Calculated properties

Within PBEsol, NbMo₅ (P4/mmm) is found to have a cell volume (Z = 1) of 93.91 Å³. Within LDA, ordered In₀.₄Ga₀.₆As (Imm2) is found to have a unit-cell volume of 485.4 Å³ and a number of atoms in the cell of 20. CaPdSiN (P4/nmm) was studied in r2SCAN, where its unit cell volume (Z = 2) equals 126.0 Å³. Within LDA, YSeF (P63mc) is found to have a unit cell volume (Z = 2) of 117.6 Å³. Mg₂LaZnP₃ (P6₃/mmc) was studied in BEEF-vdW, where its unit-cell volume equals 322.6 Å³ and its number of formula units Z equals 2. Within HSE06, C12A7 (I4̄) is found to have a unit cell volume (Z = 2) of 1717 Å³. Mg₃Cu₄CdP₄ (Pm) was studied in HSEsol, where its unit cell volume equals 178.1 Å³ and its number of formula units Z equals 1. Within r2SCAN, Rb₂FBr (P4/mbm) is found to have a volume of the unit cell of 244.1 Å³, a number of formula units Z of 2 and a volume per atom of 30.51 Å³.